Simulation summary

formula, space group, method, calculated band gap [eV]
CsSnBr3, P4/mbm, DFT (PBEsol), 0.43